First-principles data

[r2SCAN meta-GGA] Li2BrCl (#115): unit cell volume = 90.56 Å³, number of formula units Z = 1
[MACE-MPA-0 (machine-learned potential)] V2FePd5 (#115): unit cell volume = 115.3 Å³, number of formula units Z = 1
[rSCAN] NaCl-type gallium telluride: unit cell volume (Z = 4) = 200.0 Å³, volume per atom = 24.99 Å³
[r2SCAN meta-GGA] alpha-Hg (R-3m): unit cell volume (hexagonal axes) = 80.59 Å³, number of atoms in the cell = 3, volume per atom = 26.86 Å³